{"compound": "Mg2Ni4Si3", "space_group": "Cmce, #64", "method": "r2SCAN meta-GGA", "unscreened intraband plasma energy [eV]": 3.97, "lowest principal unscreened plasma frequency [eV]": 3.52, "lowest volume plasmon energy Ep [eV]": 18.89, "−ε1/ε2 at 633 nm": 0.29, "fraction of incident sunlight absorbed by an opaque specimen [%]": 36, "daylight transmission at 10 nm thickness [%]": 28}
{"compound": "Na2AgSnBr5", "space_group": "Cmc21, #36", "method": "r²SCAN+rVV10", "volume [Å^3/atom]": 29.4}
{"compound": "BiSnF5", "space_group": "C2/c, #15", "method": "r2SCAN meta-GGA", "me* [mₑ]": 0.71}
{"compound": "Ca4SnSe5", "space_group": "C2/m, #12", "method": "r²SCAN+rVV10", "elastic modulus c11 [GPa]": 90.8, "elastic modulus c12 [GPa]": 40.5, "elastic modulus c13 [GPa]": 31.8, "elastic modulus c22 [GPa]": 96.3, "elastic modulus c23 [GPa]": 23.5, "elastic modulus c33 [GPa]": 107}
{"compound": "amorphous Ge27As12Se61", "method": "r²SCAN+rVV10", "remark": "a learned potential made the glass", "density [g/cc]": 4.299, "tensile modulus [GPa]": 17.626, "⟨CN⟩": 2.643, "average bond length d_avg [angstrom]": 2.401, "per-atom formation energy [eV atom⁻¹]": -0.153}
{"compound": "Ag2MoO5", "space_group": "C2/c, #15", "method": "r²SCAN shifted to the HSE06 gap", "theoretical E_onset − Eg [eV]": 0.04, "direct optical absorption onset E_onset at 10 μm⁻¹ [eV]": 1.01, "ideal solar cell efficiency η (thickness L = 0.5 μm, direct absorption) [%]": 29.8}
{"compound": "Sc5Bi3S", "space_group": "P63/mcm, #193", "method": "r2SCAN meta-GGA", "unsigned quadrupole coupling constant (QCC) of S [MHz]": 4.17, "highest nuclear quadrupole resonance frequency of sulfur [MHz]": 2.09}
{"compound": "Ba3Sc2HfO9", "space_group": "P-3m1", "system": "(10-10) surface, ending in 2 O over BaScO, 2 O and BaHfO and, on the other side, ending in BaScO over 2 O and BaHfO", "method": "r2SCAN meta-GGA", "mean surface excess energy per unit area [J m-2]": 0.95, "average of the principal surface stresses (mean of both faces, tension positive) [N/m]": 0.2}
{"compound": "InGaP2 (110) with a PdSi overlayer", "method": "r2SCAN meta-GGA", "interface energy [J m-2]": 0.78}
{"compound": "Nb4P2BN", "space_group": "P-3m1", "system": "1 + 1 superlattice", "method": "DFT (PBEsol)", "near-Fermi-level density of states (DOS, window half-width ≈ 0.4 eV) [states/eV per atom]": 0.410}
{"compound": "hexagonal FeInO3", "space_group": "P63/mmc, #194", "system": "(0001) surface", "method": "r²SCAN+U", "remark": "may be polar", "specific surface energy [J m-2]": 1.52}
{"compound": "half-Heusler LuNiSb", "space_group": "F-43m, #216", "system": "valence-band holes", "method": "HSE06 with spin–orbit coupling", "maximum PF/τ at 300 K [×10¹⁰ W/(m K² s)]": 6.2, "maximum PF/τ at 600 K [×10¹⁰ W/(m K² s)]": 20, "maximum PF/τ at 900 K [×10¹⁰ W/(m K² s)]": 37}
{"compound": "Ti2VZn", "space_group": "P4/mmm, #123", "method": "r2SCAN meta-GGA", "volume [Å^3/atom]": 15.7}
{"compound": "Y6Bi5Se", "space_group": "C2/m, #12", "system": "(010) surface, terminated by Y2Bi2 over Y2BiSe", "method": "r²SCAN+rVV10", "mean tensile surface stress (τ11 + τ22)/2 [N/m]": 1.4}
{"compound": "Zr3GeC", "space_group": "Cmcm", "method": "r2SCAN meta-GGA", "imaginary dielectric function ε2 (interband only) at 3 eV": 13, "imaginary dielectric function ε2 (interband only) at 5 eV": 9.6}
{"compound": "Mg2SSe", "space_group": "I-42d", "system": "-1% biaxial strain in the (001) plane", "method": "r2SCAN meta-GGA", "energy difference ΔE with respect to the unstrained lattice [meV per atom]": 0.827, "avg. in-plane stress (+ = tension) [GPa]": -0.537}